crystal, space group, functional, remark, direct optical absorption onset E_onset at 1 μm⁻¹ [eV], calculated E_onset − Eg [eV], direct optical absorption onset E_onset at 10 μm⁻¹ [eV], direct-transition absorption coefficient α(589 nm) [per μm], limiting efficiency of a 0.5-micrometre-thick solar cell based on the direct absorption spectrum [%]
BaInF₆, P2/c, r2SCAN shifted to the HSE06 gap, -, 3.14, 0.07, 3.19, 0.00, 3.1
C10H12N2O7, P1, r2SCAN+rVV10 shifted to the HSE06 gap, -, 4.50, 0.16, 5.08, 0.00, 0.0
Rb₄TlCl₅, I4/m, r2SCAN shifted to the HSE06 gap+SOC, -, 4.58, 0.00, 4.58, 0.00, 0.0
calcium metatantalate, P4₂/mnm, r2SCAN shifted to the HSE06 gap, -, 4.63, 0.47, 5.00, 0.00, 0.0
cesium gadolinium sulfate, P3̄, r2SCAN shifted to the HSE06 gap, -, 7.47, 0.07, 8.93, 0.00, 0.0
monoclinic zinc dichloride, -, r2SCAN+rVV10 shifted to the HSE06 gap, -, 5.59, 0.02, 6.29, 0.00, 0.0
C16H14N4O2S, P-1, r2SCAN+rVV10 shifted to the HSE06 gap, -, 3.63, 0.05, 3.71, 0.00, 0.8
Al₂TeS₄, I4/m, r2SCAN shifted to the HSE06 gap, -, 2.93, 0.35, 3.11, 0.00, 4.6
barium selenate, P2₁/c, r2SCAN shifted to the HSE06 gap, -, 6.77, 0.68, 7.13, 0.00, 0.0
β-metaboric acid, -, r2SCAN+rVV10 shifted to the HSE06 gap, -, 8.94, 0.41, 9.31, 0.00, 0.0
C14H13AgN2O10, P-1, r2SCAN+rVV10 shifted to the HSE06 gap, -, 3.60, 0.04, 4.59, 0.00, 0.7
NaYMgWO₆, P2₁, r2SCAN shifted to the HSE06 gap, -, 5.18, 0.10, 5.30, 0.00, 0.0
KMgPO4, P21/c, r2SCAN shifted to the HSE06 gap, -, 7.73, 1.23, 8.35, 0.00, 0.0
YO(NO3), Pcca, r2SCAN+rVV10 shifted to the HSE06 gap, -, 4.59, 0.05, 4.99, 0.00, 0.0
LuBiO₃, Pnma, r2SCAN shifted to the HSE06 gap, -, 4.28, 0.32, 4.48, 0.00, 0.0
monoclinic Bi₂Te₂O₅(TeO₃)₂, -, r2SCAN shifted to the HSE06 gap+SOC, -, 3.80, 0.02, 4.07, 0.00, 0.3
Dy₂SiO₄Se, Pbcm, r2SCAN shifted to the HSE06 gap, 4f levels left out, 3.81, 0.09, 3.95, 0.00, 0.3
C₁₃H₁₂N₂O₂, Cc, r2SCAN+rVV10 shifted to the HSE06 gap, -, 3.74, 0.01, 3.79, 0.00, 0.4
SBN50, P4/mmm, r2SCAN shifted to the HSE06 gap, -, 3.22, 0.46, 3.69, 0.00, 3.8
CaN2I2, C2/m, r2SCAN+rVV10 shifted to the HSE06 gap, -, 5.57, 0.68, 5.60, 0.00, 0.0
CdNiF₄, Cmmm, r2SCAN+U shifted to the HSE06 gap, -, 6.19, 1.38, 6.83, 0.00, 0.0
yttrium pyrogermanate, P1̄, r2SCAN shifted to the HSE06 gap, -, 5.63, 0.25, 6.58, 0.00, 0.0
CsDySnI6, P312, r2SCAN+rVV10 shifted to the HSE06 gap, 4f levels left out, 3.46, 0.00, 3.54, 0.00, 1.4
LiCaPaS₄, Imma, r2SCAN+rVV10 shifted to the HSE06 gap, -, 3.07, 0.26, 3.37, 0.00, 4.0
Ho₃AuO₆, P1̄, r2SCAN shifted to the HSE06 gap, 4f levels left out, 3.69, 0.14, 4.24, 0.00, 0.6
Na5ReO6, C2/m, r2SCAN shifted to the HSE06 gap, -, 3.90, 0.17, 4.22, 0.00, 0.1
C6H8O6U, P-1, r2SCAN+rVV10 shifted to the HSE06 gap, -, 4.72, 0.04, 4.97, 0.00, 0.0
CaMnF₅, C2/c, r2SCAN+U shifted to the HSE06 gap, -, 4.01, 0.16, 6.62, 0.00, 0.0
BaScHO₂, P3₂21, r2SCAN shifted to the HSE06 gap, -, 5.27, 0.12, 5.29, 0.00, 0.0
Li₂YUF₈, I4̄, r2SCAN+U shifted to the HSE06 gap, -, 3.29, 0.09, 3.92, 0.00, 1.2
Ag₂CdCl₄, I4̄2m, r2SCAN+rVV10 shifted to the HSE06 gap, -, 3.27, 0.03, 5.25, 0.00, 2.3
tetrafluoroethene, P2₁/c, r2SCAN+rVV10 shifted to the HSE06 gap, -, 6.96, 0.33, 7.07, 0.00, 0.0